{"formula": "BaPd4As2", "sg": "No. 65", "xc": "r2SCAN", "quadrupole coupling size (As) [MHz]": 76.0, "highest NQR line (As) [MHz]": 39.2}
{"formula": "ordered Ba0.25Sr0.25Ca0.5S", "sg": "No. 74", "xc": "r2SCAN+rVV10", "quadrupole coupling size (Sr) [MHz]": 12.5, "highest NQR line (Sr) [MHz]": 2.04}
{"formula": "Mg2Nb2Ir3", "sg": "No. 166", "xc": "r2SCAN", "quadrupole coupling size (Nb) [MHz]": 86.7, "highest NQR line (Nb) [MHz]": 14.4}
{"formula": "CrSb2", "sg": "Pnnm", "xc": "r2SCAN", "quadrupole coupling size (Sb) [MHz]": 377, "highest NQR line (Sb) [MHz]": 113}
{"formula": "Ta2V3Si", "sg": "No. 194", "xc": "r2SCAN", "quadrupole coupling size (V) [MHz]": 1.31, "highest NQR line (V) [MHz]": 0.254, "field gradient Vzz (Si) [×10²¹ V/m²]": -3.21, "field gradient's asymmetry (Si)": 0.00}
{"formula": "Ta2Fe5AlB2", "sg": "No. 127", "xc": "r2SCAN", "quadrupole coupling size (Al) [MHz]": 1.49, "highest NQR line (Al) [MHz]": 0.446, "field gradient Vzz (B) [×10²¹ V/m²]": -0.14, "field gradient's asymmetry (B)": 0.98, "quadrupole coupling size (B) [MHz]": 0.136, "highest NQR line (B) [MHz]": 0.078}
{"formula": "SrLa2Si2", "sg": "No. 127", "xc": "r2SCAN", "quadrupole coupling size (La) [MHz]": 53.0, "highest NQR line (La) [MHz]": 11.2, "field gradient Vzz (Si) [×10²¹ V/m²]": 2.63, "field gradient's asymmetry (Si)": 0.19}
{"formula": "CsRbAlF6", "sg": "No. 156", "xc": "r2SCAN", "quadrupole coupling size (Rb) [MHz]": 4.57, "highest NQR line (Rb) [MHz]": 2.28, "field gradient Vzz (Al) [×10²¹ V/m²]": 0.24, "field gradient's asymmetry (Al)": 0.00, "quadrupole coupling size (Al) [MHz]": 0.841, "highest NQR line (Al) [MHz]": 0.252}
{"formula": "K2Hf(PO4)2", "sg": "No. 147", "xc": "r2SCAN", "quadrupole coupling size (Hf) [MHz]": 42.7, "highest NQR line (Hf) [MHz]": 9.15, "field gradient Vzz (P) [×10²¹ V/m²]": -2.83, "field gradient's asymmetry (P)": 0.00}
{"formula": "Mg2ZrIn4", "sg": "I4/mmm", "xc": "r2SCAN", "quadrupole coupling size (In) [MHz]": 315, "highest NQR line (In) [MHz]": 51.2}
{"formula": "Gd2Sc2Si2C", "sg": "I4/mmm", "xc": "r2SCAN", "quadrupole coupling size (Sc) [MHz]": 60.7, "highest NQR line (Sc) [MHz]": 13.0, "field gradient Vzz (Si) [×10²¹ V/m²]": -0.77, "field gradient's asymmetry (Si)": 0.12, "field gradient Vzz (C) [×10²¹ V/m²]": 0.86, "field gradient's asymmetry (C)": 0.00}
{"formula": "LaPt4In", "sg": "No. 65", "xc": "r2SCAN", "quadrupole coupling size (In) [MHz]": 253, "highest NQR line (In) [MHz]": 40.3}
{"formula": "BaGa2As2O7", "sg": "No. 155", "xc": "r2SCAN", "quadrupole coupling size (Ga) [MHz]": 17.1, "highest NQR line (Ga) [MHz]": 8.57, "field gradient Vzz (As) [×10²¹ V/m²]": -25.8, "field gradient's asymmetry (As)": 0.00, "quadrupole coupling size (As) [MHz]": 194, "highest NQR line (As) [MHz]": 97.0}
{"formula": "Sc3Mg2Cu2", "sg": "Cmmm", "xc": "r2SCAN", "quadrupole coupling size (Cu) [MHz]": 29.3, "highest NQR line (Cu) [MHz]": 16.1}
{"formula": "TiNbZn", "sg": "No. 42", "xc": "r2SCAN", "quadrupole coupling size (Nb) [MHz]": 21.1, "highest NQR line (Nb) [MHz]": 3.36, "field gradient Vzz (Zn) [×10²¹ V/m²]": -6.07, "field gradient's asymmetry (Zn)": 0.23, "quadrupole coupling size (Zn) [MHz]": 17.9, "highest NQR line (Zn) [MHz]": 5.31}
{"formula": "LaGaAl3", "sg": "No. 107", "xc": "r2SCAN", "quadrupole coupling size (Ga) [MHz]": 5.83, "highest NQR line (Ga) [MHz]": 2.92}
{"formula": "olivine-type NaTmGeO4", "xc": "r2SCAN", "quadrupole coupling size (Ge) [MHz]": 29.3, "highest NQR line (Ge) [MHz]": 4.53}
{"formula": "Hf4ZnP", "sg": "No. 97", "xc": "r2SCAN", "quadrupole coupling size (Zn) [MHz]": 23.7, "highest NQR line (Zn) [MHz]": 7.11, "field gradient Vzz (P) [×10²¹ V/m²]": 2.56, "field gradient's asymmetry (P)": 0.00}
{"formula": "CsCa2Br5", "sg": "No. 71", "xc": "r2SCAN+rVV10", "quadrupole coupling size (Ca) [MHz]": 0.509, "highest NQR line (Ca) [MHz]": 0.108}
{"formula": "LaHfTaN3", "sg": "P21/m", "xc": "r2SCAN", "quadrupole coupling size (Hf) [MHz]": 786, "highest NQR line (Hf) [MHz]": 161, "field gradient Vzz (Ta) [×10²¹ V/m²]": -4.74, "field gradient's asymmetry (Ta)": 0.92, "quadrupole coupling size (Ta) [MHz]": 363, "highest NQR line (Ta) [MHz]": 70.7}
{"formula": "Y2Se2S", "sg": "No. 71", "xc": "r2SCAN+rVV10", "quadrupole coupling size (S) [MHz]": 5.28, "highest NQR line (S) [MHz]": 2.82}
{"formula": "ZrVB4", "sg": "No. 191", "xc": "r2SCAN", "quadrupole coupling size (V) [MHz]": 0.432, "highest NQR line (V) [MHz]": 0.093, "field gradient Vzz (B) [×10²¹ V/m²]": 0.20, "field gradient's asymmetry (B)": 0.00, "quadrupole coupling size (B) [MHz]": 0.194, "highest NQR line (B) [MHz]": 0.097}
{"formula": "ScTiAg4Al2", "sg": "P4/mmm", "xc": "r2SCAN", "quadrupole coupling size (Ti) [MHz]": 0.444, "highest NQR line (Ti) [MHz]": 0.095, "field gradient Vzz (Ag) [×10²¹ V/m²]": -0.95, "field gradient's asymmetry (Ag)": 0.82}
{"formula": "MoRuZn", "sg": "No. 107", "xc": "r2SCAN", "quadrupole coupling size (Ru) [MHz]": 56.0, "highest NQR line (Ru) [MHz]": 16.8, "field gradient Vzz (Zn) [×10²¹ V/m²]": -0.82, "field gradient's asymmetry (Zn)": 0.00, "quadrupole coupling size (Zn) [MHz]": 2.43, "highest NQR line (Zn) [MHz]": 0.730}